{"compound": "monoclinic Au1 Y1 Zn11", "space_group": "C2/m, monoclinic", "method": "DFT-r2SCAN", "C44 [GPa]": 75.1, "C55 [GPa]": 56.4, "C66 [GPa]": 51.8, "C15 [GPa]": 1.7, "C25 [GPa]": 3.9, "C35 [GPa]": 0.1}
{"compound": "monoclinic Ga4 La3 Ni2", "space_group": "C2/m, monoclinic", "method": "DFT-r2SCAN", "C44 [GPa]": 42.5, "C55 [GPa]": 27.2, "C66 [GPa]": 30.6, "C15 [GPa]": -14.7, "C25 [GPa]": -8.0, "C35 [GPa]": -12.2}
{"compound": "CaLaSi2", "space_group": "Cmcm", "method": "DFT-r2SCAN", "C44 [GPa]": 29.2, "C55 [GPa]": 68.2, "C66 [GPa]": 48.4}
{"compound": "Fe3B2", "space_group": "Immm", "method": "DFT-r2SCAN", "C11 [GPa]": 323, "C12 [GPa]": 154, "C13 [GPa]": 192, "C22 [GPa]": 438, "C23 [GPa]": 83.1, "C33 [GPa]": 358}
{"compound": "orthorhombic Ba1 In2 S2 Te2", "space_group": "Cccm, orthorhombic", "method": "r2SCAN+rVV10", "C11 [GPa]": 77.8, "C12 [GPa]": 16.7, "C13 [GPa]": 18.6, "C22 [GPa]": 44.7, "C23 [GPa]": 13.8, "C33 [GPa]": 46.7}
{"compound": "monoclinic Ga1 La2 Mg3 Ni2", "space_group": "Cm, monoclinic", "method": "DFT-r2SCAN", "C44 [GPa]": 54.7, "C55 [GPa]": 36.6, "C66 [GPa]": 24.1, "C15 [GPa]": -2.5, "C25 [GPa]": 3.1, "C35 [GPa]": -2.0}
{"compound": "pure-silica chabazite (SiO₂)", "space_group": "R3̄m, rhombohedral", "method": "DFT-r2SCAN", "C11 [GPa]": 98.3, "C12 [GPa]": 64.5, "C13 [GPa]": 62.5, "C33 [GPa]": 64.7, "C44 [GPa]": 25.4, "C14 [GPa]": 3.7}
{"compound": "triclinic Ag2 Au5 Pt2", "space_group": "P1̄, triclinic", "method": "DFT-r2SCAN", "C24 [GPa]": 0.5, "C25 [GPa]": 10.2, "C26 [GPa]": 0.7, "C34 [GPa]": 4.0, "C35 [GPa]": 1.2, "C36 [GPa]": 2.3}
{"compound": "Ag3BiSb2S6", "space_group": "P-1", "method": "DFT-r2SCAN", "C24 [GPa]": 4.3, "C25 [GPa]": 0.3, "C26 [GPa]": -1.4, "C34 [GPa]": 1.2, "C35 [GPa]": 0.7, "C36 [GPa]": -1.0}
{"compound": "La8Nb7O22", "space_group": "Ccc2", "method": "DFT-r2SCAN", "C11 [GPa]": 344, "C12 [GPa]": 76.8, "C13 [GPa]": 97.7, "C22 [GPa]": 327, "C23 [GPa]": 123, "C33 [GPa]": 335}
{"compound": "monoclinic C₂₀H₂₈MgNa₂O₂₆", "space_group": "C2/m, monoclinic", "method": "r2SCAN+rVV10", "C44 [GPa]": 11.6, "C55 [GPa]": 11.2, "C66 [GPa]": 2.6, "C15 [GPa]": -1.3, "C25 [GPa]": -4.2, "C35 [GPa]": 10.4}
{"compound": "La2NiN3", "space_group": "Immm", "method": "DFT-r2SCAN", "C11 [GPa]": 237, "C12 [GPa]": 101, "C13 [GPa]": 97.8, "C22 [GPa]": 324, "C23 [GPa]": 89.7, "C33 [GPa]": 274}
{"compound": "monoclinic C₃HClS₃", "space_group": "P2₁/c, monoclinic", "method": "r2SCAN+rVV10", "C44 [GPa]": 5.6, "C55 [GPa]": 3.0, "C66 [GPa]": 8.7, "C15 [GPa]": -0.2, "C25 [GPa]": 1.5, "C35 [GPa]": 2.2}
{"compound": "tetragonal Ge2 La2 N1 Sc2", "space_group": "I4/mmm, tetragonal", "method": "DFT-r2SCAN", "C11 [GPa]": 181, "C12 [GPa]": 59.8, "C13 [GPa]": 34.5, "C33 [GPa]": 145, "C44 [GPa]": 42.1, "C66 [GPa]": 92.7}
{"compound": "tetragonal Bi1 Ni2 O10 Sr5", "space_group": "I4/mmm, tetragonal", "method": "r2SCAN+U", "C11 [GPa]": 202, "C12 [GPa]": 75.0, "C13 [GPa]": 80.3, "C33 [GPa]": 128, "C44 [GPa]": 65.8, "C66 [GPa]": 87.1}
{"compound": "monoclinic C₁₂H₁₀MnN₂O₆", "space_group": "C2/c, monoclinic", "method": "r2SCAN+rVV10", "C46 [GPa]": 0.9}
{"compound": "Sc8Cu2Ga", "space_group": "C2/m", "method": "DFT-r2SCAN", "C11 [GPa]": 104, "C12 [GPa]": 53.3, "C13 [GPa]": 44.3, "C22 [GPa]": 112, "C23 [GPa]": 51.3, "C33 [GPa]": 94.6}
{"compound": "trigonal Ba1 Mg1 Pd2 Zn2", "space_group": "P3̄m1, trigonal", "method": "DFT-r2SCAN", "C11 [GPa]": 106, "C12 [GPa]": 66.4, "C13 [GPa]": 33.4, "C33 [GPa]": 82.0, "C44 [GPa]": 19.6, "C14 [GPa]": 1.5}
{"compound": "orthorhombic Ge3 La3 Zn1", "space_group": "Imm2, orthorhombic", "method": "DFT-r2SCAN", "C11 [GPa]": 135, "C12 [GPa]": 47.1, "C13 [GPa]": 30.4, "C22 [GPa]": 111, "C23 [GPa]": 39.6, "C33 [GPa]": 136}
{"compound": "Rb2PrCl5", "space_group": "Pnma", "method": "r2SCAN+rVV10", "C11 [GPa]": 29.3, "C12 [GPa]": 16.8, "C13 [GPa]": 11.1, "C22 [GPa]": 48.4, "C23 [GPa]": 20.0, "C33 [GPa]": 33.4}
{"compound": "orthorhombic ordered BaSe₀.₈S₀.₂", "space_group": "Immm, orthorhombic", "method": "r2SCAN+rVV10", "C11 [GPa]": 72.2, "C12 [GPa]": 14.0, "C13 [GPa]": 39.0, "C22 [GPa]": 96.9, "C23 [GPa]": 14.0, "C33 [GPa]": 72.2}
{"compound": "Sc3Ir4Si4", "space_group": "Immm", "method": "DFT-r2SCAN", "C44 [GPa]": 77.4, "C55 [GPa]": 88.7, "C66 [GPa]": 103}
{"compound": "Si2Te3", "space_group": "P-31m", "method": "r2SCAN+rVV10", "C11 [GPa]": 87.5, "C12 [GPa]": 33.0, "C13 [GPa]": 12.0, "C33 [GPa]": 34.9, "C44 [GPa]": 7.0, "C15 [GPa]": -5.2}
{"compound": "orthorhombic Br1 Cl3 Pd1 Rb2", "space_group": "Amm2, orthorhombic", "method": "r2SCAN+rVV10", "C11 [GPa]": 24.4, "C12 [GPa]": 10.9, "C13 [GPa]": 10.4, "C22 [GPa]": 26.1, "C23 [GPa]": 9.2, "C33 [GPa]": 21.9}
{"compound": "monoclinic Mo2 Nd1 O9 Sb1", "space_group": "C2/c, monoclinic", "method": "DFT-r2SCAN", "C11 [GPa]": 115, "C12 [GPa]": 35.0, "C13 [GPa]": 27.0, "C22 [GPa]": 64.5, "C23 [GPa]": 32.9, "C33 [GPa]": 64.6}
{"compound": "monoclinic Cl2 Hg2 P1", "space_group": "C2/m, monoclinic", "method": "r2SCAN+rVV10", "C44 [GPa]": 8.1, "C55 [GPa]": 19.9, "C66 [GPa]": 29.3, "C15 [GPa]": -7.2, "C25 [GPa]": -10.1, "C35 [GPa]": 0.3}
{"compound": "orthorhombic Mo3 Rh5", "space_group": "Amm2, orthorhombic", "method": "DFT-r2SCAN", "C11 [GPa]": 545, "C12 [GPa]": 175, "C13 [GPa]": 191, "C22 [GPa]": 518, "C23 [GPa]": 170, "C33 [GPa]": 486}
{"compound": "monoclinic Ca2 Li3 Pa1 S6", "space_group": "C2/m, monoclinic", "method": "DFT-r2SCAN", "C46 [GPa]": -8.1}
{"compound": "monoclinic Al3 V2", "space_group": "C2/m, monoclinic", "method": "DFT-r2SCAN", "C46 [GPa]": -8.4}
{"compound": "AgC6F5", "space_group": "Cmcm", "method": "r2SCAN+rVV10", "C44 [GPa]": 6.3, "C55 [GPa]": 3.7, "C66 [GPa]": 11.6}
{"compound": "orthorhombic Ge4 Ir2 La1 Sr1", "space_group": "Amm2, orthorhombic", "method": "DFT-r2SCAN", "C44 [GPa]": 41.9, "C55 [GPa]": 40.8, "C66 [GPa]": 27.4}
{"compound": "monoclinic C5 Ti5 W1", "space_group": "C2/m, monoclinic", "method": "DFT-r2SCAN", "C11 [GPa]": 495, "C12 [GPa]": 115, "C13 [GPa]": 131, "C22 [GPa]": 536, "C23 [GPa]": 110, "C33 [GPa]": 493}